{"compound": "La3Ag2", "space_group": "I4/mmm", "method": "DFT-r2SCAN", "magnetic moment [μB per atom]": 0.00}
{"compound": "Cu2HfTeSe2", "space_group": "C2/m", "method": "DFT-r2SCAN", "bulk modulus [GPa]": 44}
{"compound": "AgCd2AlO4", "space_group": "I-42m", "system": "Al on Cd's site", "method": "r²SCAN with HSE06 band edges", "remark": "further charges may be stable", "transition level above valence band (+1/0) [eV]": 1.34, "transition level below conduction band (+1/0) [eV]": 0.02}
{"compound": "ScTi₄Rh₅", "space_group": "P4/mmm, No. 123", "method": "DFT-r2SCAN", "interband ε2 (3 eV)": 19, "interband ε2 (5 eV)": 13}
{"compound": "In₄GaAsBi₄", "space_group": "R3m, No. 160", "method": "DFT-r2SCAN", "remark": "metallic, and in good metals electrons carry most of the heat; the lattice part leaves out scattering by electrons, so may be too high", "lowest optical phonon at the zone centre (negative if imaginary) [cm⁻¹]": 20.28, "lattice thermal conductivity across the c axis at 300 K [W/(m K)]": 3.945}
{"compound": "Ti2Ta2VB6", "space_group": "Cmmm", "method": "DFT-r2SCAN", "states at Fermi level with spin-orbit coupling [per eV per atom]": 0.20, "cohesive energy with spin-orbit coupling [eV/atom]": 6.91}
{"compound": "Ca5Y3Mn3Ti5O24", "space_group": "P1", "method": "r²SCAN+U", "mean Bader basin volume (Ca) [Å³]": 11.3, "mean Bader basin volume (Y) [Å³]": 12.0, "mean Bader basin volume (Mn) [Å³]": 7.5, "mean Bader basin volume (Ti) [Å³]": 6.7, "mean Bader basin volume (O) [Å³]": 12.5}
{"compound": "K₃Tl₅Br₈", "space_group": "R3̄m, No. 166", "method": "r²SCAN+SOC", "valence spin splitting [meV]": 0.00, "valence spin splitting coefficient α [eV Å]": 0.00, "conduction spin splitting [meV]": 0.00, "conduction spin splitting coefficient α [eV Å]": 0.00}
{"compound": "Sr2ScNbO6", "space_group": "C2/m", "system": "+3.6% shear strain between [001] and [010]", "method": "DFT-PBEsol", "lowest optical phonon at the zone centre (negative if imaginary) [cm⁻¹]": 18.85, "mean electronic relative permittivity": 4.991, "long-wavelength refractive index (mean over directions)": 2.234}
{"compound": "LaNiO₂", "space_group": "P4/mmm, No. 123", "system": "calculated at 300 K", "method": "r²SCAN+U", "lattice thermal conductivity (a) [W/(m K)]": 7.3, "lattice thermal conductivity (b) [W/(m K)]": 7.3, "lattice thermal conductivity (c) [W/(m K)]": 6.1}
{"compound": "chalcopyrite magnesium germanium phosphide", "method": "DFT-r2SCAN", "shear modulus [GPa]": 35, "Young's modulus [GPa]": 90}
{"compound": "Cr₄GeS₈ (110)", "space_group": "F4̄3m, No. 216", "system": "terminated by S (out of CrS₂) over CrS (out of CrS₂) and Cr₂GeS₄, from the bulk band edges", "method": "DFT-r2SCAN", "surface electron affinity [eV]": 5.41}